Compound  Symmetry  Case  Method  Remark  Result
TiBeBaO4  Cm, #8  -  r²SCAN  -  mean electron mass 2.00 electron masses
InNi2Ba2  R-3m, #166  -  HSE  -  lowest optical phonon at the zone centre (negative if imaginary) 36.22 cm⁻¹
Pd2CuSn  Pmmn  -  r²SCAN  -  quadrupole coupling size (Cu) 7.10 MHz; highest NQR line (Cu) 3.58 MHz; field gradient Vzz (Sn) 3.45 ×10²¹ V/m²; field gradient's asymmetry (Sn) 0.02
Ni3C (nickel carbide)  P6_322, #182  -  LDA  -  density of states within about 0.4 eV of the Fermi level 0.652 states/eV per atom
Im-3m Nb(110) on Pnnm FeAs2(101)  -  -  r²SCAN+rVV10  -  shortest distance across 2.49 Å; interface dipole -0.06 eV
CsZnGaF6  Imma  -  r²SCAN shifted to the HSE06 gap  -  onset of direct absorption at 1 per μm 7.98 eV; calculated onset above band gap 1.48 eV; onset of direct absorption at 10 per μm 8.71 eV; direct absorption at 589 nm 0.00 per μm; efficiency of an ideal solar cell 0.5 μm thick by direct absorption 0.0 %
NbS2.25Se0.75  P2_1/m, #11  disordered solid solution  r²SCAN+rVV10  -  mixing energy 8.1 meV/atom; interaction parameter 0.058 eV per shared site; density 4.74 g/cm³; volume above Vegard's law 0.4 %
SnCrRb2F6  C2/m, #12  -  r²SCAN+U  -  hole mass (at 17° from the normal to the bc plane) 3.4 m_e; hole mass (at 17° from c) 6.9 m_e; hole mass (along b) 8.2 m_e
InGaN2  I-42d  -  r²SCAN+rVV10  -  shear modulus 78 GPa; Young's modulus 203 GPa
Cr3Si (trichromium silicide)  Pm-3n, #223  -1% biaxial strain in the (111) plane  GGA-PBEsol  -  lowest optical phonon at the zone centre (negative if imaginary) 220.5 cm⁻¹
SnInCu  F-43m, #216  -  GGA-PBEsol  -  elastic constant C44 22.33 GPa; Poisson's ratio (Hill average) 0.346; longitudinal speed of sound in a polycrystal 3.700 km/s; transverse speed of sound in a polycrystal 1.797 km/s; elastic Debye temperature 218.0 K
InFrS2  C2/c, #15  -  r²SCAN  without LO-TO splitting  top optical phonon 343 cm⁻¹
MgNi3B2  P6422  dilute C solute on B's site  r²SCAN  with a chemical potential of -0.82 eV for the replaced atom  heat of solution from its element 0.86 eV
Li3CuCl4  R3m  -  HSE  -  volume 20.4 Å³ per atom
InLaO  P4/nmm, #129  -  N12  -  calculated band gap 0.00 eV
BiLi3S3  R-3, #148  -  r²SCAN  -  hole mass (in the ab plane) 1.4 m_e; hole mass (along c) 1.2 m_e